| Compound | Symmetry | Method | γel [mJ/(mol K²)] |
|---|---|---|---|
| Cr2CuN | Pmmn | PBEsol+DMFT | 14.072 |